Computed values

| Formula | Symmetry | Case | Method | Remark | Result |
|---|---|---|---|---|---|
| indium(III) phosphate | F-43m | - | MS-PBEl | doubtful | hole eff. mass (directional harmonic avg.) 4.232 m0 |
| Br5ScSn | Immm | - | HSE06+BSE | - | binding energy Eb of the lowest-energy direct exciton 0.474 eV; BSE refractive index at 589 nm 2.645 |
| dimanganese arsenide | P4/nmm | - | r2SCAN meta-GGA | - | net magnetization 0.0 μB per atom |
| Cu5SSi2 | P-1 | - | r2SCAN meta-GGA | - | volume per atom 14 Å^3/atom |
| GeO5Sc2 | C2/c | - | r2SCAN with spin–orbit coupling | - | r²SCAN bandgap including SOC 4.94 eV |
| Ag2AlBS4 | I-4 | - | r2SCAN meta-GGA | - | shear modulus G 23.2 GPa; Young's modulus E 63.6 GPa; Poisson ratio (ν) 0.37; density 4.25 g/cm³; bulk modulus of elasticity 82.6 GPa; universal anisotropy factor AU 0.42 |
| Ga2Mn3(103) | I4/mmm | - | r2SCAN meta-GGA | - | E_vac − EF 4.2 eV |
| CrMg2N3 | Cmc2_1 | at 300 K | r2SCAN meta-GGA | - | phonon frequency at which cumulative κ_lat reaches 50% of the total 99 cm^-1; phonon frequency at which cumulative κ_lat reaches 90% of the total 241 cm^-1 |